Computed values

With r²SCAN+U, harmonic, we obtain for delafossite cuprous aluminate (CuAlO2) in R-3m, rhombohedral (element: Cu) a r2SCAN+U top-to-bottom frequency ratio of the first phonon gap (1 if gapless) of 1, an E_ZPE (r²SCAN+U) of 77.8 meV per atom, a vibrational entropy at 298 K (r2SCAN+U) of 65.2 J/(mol K), an average vibrational frequency of Cu atoms (r2SCAN+U) of 170 cm⁻¹, a mean force constant of the copper sublattice at the r²SCAN+U level of 167 N/m and an RMS displacement of Cu along one axis at 0 K (r2SCAN+U) of 0.0452 angstrom. When it is measured, the standard entropy is 67 J/(mol K) (298 K).
Calculations on AlZn8 in I4/mmm, tetragonal with DFT (r2SCAN) yield an energy above the ground-state hull of 46 meV per atom, an energy of cohesion of 1.66 eV atom⁻¹, an electronic density of states at the Fermi level N(EF) of 0.24 per eV per atom, a bare linear specific-heat coefficient γb of 5.13 mJ/(mol K²) and a theoretical density of 6.77 g/cm3.
Calculations on Ga2ZnLa3 in P-3m1, trigonal with DFT (r2SCAN) yield an energy above the ground-state hull of 41 meV per atom, an energy of cohesion of 3.69 eV atom⁻¹, an electronic density of states at the Fermi level N(EF) of 0.84 per eV per atom, a bare linear specific-heat coefficient γb of 11.88 mJ/(mol K²) and a theoretical density of 6.41 g/cm3.
With DFT (r2SCAN), we obtain for CrZrSi in Pnma, orthorhombic an energy above the ground-state hull of 25 meV per atom, an energy of cohesion of 5.25 eV atom⁻¹, an electronic density of states at the Fermi level N(EF) of 0.58 per eV per atom, a bare linear specific-heat coefficient γb of 4.08 mJ/(mol K²) and a theoretical density of 5.77 g/cm3.
With PBEsol+DMFT, we obtain for a slab model of the (100) surface of RhIr8 (about 8 Å thick ({110} on the underlying cubic axes)) a Sommerfeld coefficient γ of 20.988 mJ/(mol K²).
With DFT (r2SCAN), we obtain for GaRhRuTi in F-43m, cubic a lattice vibrational entropy at 50 K of 4.8 J/(mol K), a lattice vibrational entropy at 100 K of 27.6 J/(mol K), a lattice vibrational entropy at 200 K of 76.0 J/(mol K), a lattice vibrational entropy at 298 K of 111.2 J/(mol K), a lattice vibrational entropy at 600 K of 178.0 J/(mol K) and a lattice vibrational entropy at 1000 K of 228.0 J/(mol K).
With DFT (r2SCAN), we obtain for Mg3Pd2Pt2 in C2/m an energy above the ground-state hull of 112 meV per atom, an energy of cohesion of 4.19 eV atom⁻¹, an electronic density of states at the Fermi level N(EF) of 0.37 per eV per atom, a bare linear specific-heat coefficient γb of 6.02 mJ/(mol K²), a theoretical density of 10.3 g/cm3 and a ΔHf (incl. SOC) of -0.640 eV atom⁻¹.
With PBEsol+DMFT, we obtain for CoPtCu in Imm2 a Sommerfeld coefficient γ of 79.35 mJ/(mol K²).
Calculations on Mg5Sb4 in Cmce, orthorhombic with DFT (r2SCAN) yield an energy above the ground-state hull of 158 meV per atom, an energy of cohesion of 2.40 eV atom⁻¹, an electronic density of states at the Fermi level N(EF) of 0.21 per eV per atom, a bare linear specific-heat coefficient γb of 4.50 mJ/(mol K²), a theoretical density of 4.52 g/cm3 and a ΔHf (incl. SOC) of -0.321 eV atom⁻¹.
With DFT (r2SCAN), we obtain for Ir2Y3Ge3 in Cmcm, orthorhombic an energy above the ground-state hull of 0.0 meV per atom, an energy of cohesion of 5.80 eV atom⁻¹, an electronic density of states at the Fermi level N(EF) of 0.38 per eV per atom, a bare linear specific-heat coefficient γb of 7.20 mJ/(mol K²), a theoretical density of 8.96 g/cm3 and a ΔHf (incl. SOC) of -1.013 eV atom⁻¹.
With DFT (r2SCAN), we obtain for PdGaSi in F-43m an energy above the ground-state hull of 122 meV per atom, an energy of cohesion of 4.18 eV atom⁻¹, an electronic density of states at the Fermi level N(EF) of 0.28 per eV per atom, a bare linear specific-heat coefficient γb of 2.01 mJ/(mol K²) and a theoretical density of 6.83 g/cm3.
With DFT (r2SCAN), we obtain for Ta3HfB4 in Pmm2, orthorhombic an energy above the ground-state hull of 1 meV per atom, an energy of cohesion of 7.74 eV atom⁻¹, an electronic density of states at the Fermi level N(EF) of 0.21 per eV per atom, a bare linear specific-heat coefficient γb of 3.92 mJ/(mol K²), a theoretical density of 13.69 g/cm3 and a ΔHf (incl. SOC) of -0.869 eV atom⁻¹.